[r2SCAN+rVV10] Au2MgO6 (space group P-31m): unit cell volume (Z = 1) = 107.2 Å³, volume per atom = 11.91 Å³
[GFN1-xTB (tight binding)] WNbSe4 (space group P-6m2): unit cell volume (6 atoms) = 109.9 Å³
[DFT-PBE] Zn2Ge2C3 (space group R3m): unit cell volume (hexagonal axes, Z = 3) = 265.8 Å³
[DFT-HSE06] CuBSSe (space group Cc): cell volume (Z = 4) = 247.8 Å³
[revTPSS] LaZn (space group Pm-3m): unit cell volume (2 atoms) = 49.85 Å³, volume per atom = 24.92 Å³
[DFT-r2SCAN] cobaltkieserite (CoSO4·H2O): unit-cell volume (Z = 4) = 352.1 Å³
[rev-vdW-DF2] VTaN2 (space group P-6): volume of the conventional unit cell = 123.6 Å³, number of formula units Z = 3
[r2SCAN+rVV10] Ga3AsTeSe2 (space group Cm): conventional cell volume (Z = 2) = 354.3 Å³, volume per atom = 25.31 Å³
[DFT-r2SCAN] FeLaBaSbO6 (space group Cm): volume of the unit cell = 267.8 Å³, number of atoms in the cell = 20
[r2SCAN+rVV10] CdBr2 (space group P3m1): volume of the unit cell (9 atoms) = 258.6 Å³
[r2SCAN+U] FeK2F6 (space group C2/m): unit cell volume = 253.4 Å³, number of formula units Z = 2
[DFT-PBEsol] Cd6BeS7 (space group R3): unit-cell volume (hexagonal axes) = 954.3 Å³, number of atoms in the cell = 42
[r2SCAN+rVV10] CuInSe2 (space group C2/c): cell volume (Z = 16) = 1586 Å³, volume per atom = 24.78 Å³
[PBE+D3(BJ)] MgCsBr3 (space group P63/mmc): unit cell volume (10 atoms) = 324.4 Å³
[DFT-HSE06] Pt2NbMg (space group P4/mmm): volume of the conventional unit cell = 62.90 Å³, number of atoms in the cell = 4, volume per atom = 15.72 Å³
[r2SCAN+rVV10] LaLi2SbSe4 (space group Imma): volume of the conventional unit cell (Z = 4) = 781.4 Å³
[DFT (LDA)] rutile HfO2 (space group P42/mnm): unit-cell volume (6 atoms) = 72.56 Å³
[DFT-r2SCAN] V2B3 (space group Cmcm): unit cell volume (Z = 4) = 164.6 Å³
[DFT-PBEsol] ZrHfCSe (space group R3m): unit-cell volume (hexagonal axes, 12 atoms) = 188.2 Å³
[PET-MAD-S 1.6 (machine-learned potential)] Ta6Nb2HfC6 (space group Immm): unit-cell volume (Z = 2) = 394.4 Å³
[DFT-r2SCAN] Ti2LaBaN5 (space group P4/mmm): cell volume = 128.7 Å³, number of atoms in the cell = 9
[r2SCAN+rVV10] CsSbTeO6 (space group Imma): unit cell volume = 531.0 Å³, number of atoms in the cell = 36, volume per atom = 14.75 Å³
[DFT-r2SCAN] Y3GeC (space group Cmcm): conventional cell volume (Z = 4) = 444.0 Å³
[DFT-r2SCAN] RuY2La (space group Cmcm): conventional cell volume (16 atoms) = 459.0 Å³
[DFT-PBE] Zn2Be15Sc2 (space group R-3m): unit-cell volume (hexagonal axes, 57 atoms) = 574.0 Å³
[DFT-HSE06] Pt3NaB (space group P6/mmm): unit cell volume (10 atoms) = 147.1 Å³, volume per atom = 14.71 Å³
[PET-OMat-S (machine-learned potential)] GeSi2 (space group P3m1): volume of the conventional unit cell = 128.4 Å³, number of atoms in the cell = 6
[r2SCAN+rVV10] shcherbinaite (V2O5): cell volume V (Z = 2) = 172.7 Å³
[PET-OMAD-S (machine-learned potential)] VZrC2 (space group R-3m): unit cell volume (hexagonal axes) = 127.1 Å³, number of formula units Z = 3, volume per atom = 10.59 Å³
[DFT-PBEsol] MgCa2Te3 (space group Cc): unit cell volume = 948.4 Å³, number of atoms in the cell = 24
[DFT-HSE06] In2ScAlN4 (space group Cmmm): cell volume = 179.5 Å³, number of atoms in the cell = 16
[SCAN+rVV10] Mg5SSeTe3 (space group R3m): unit cell volume (hexagonal axes, 30 atoms) = 882.1 Å³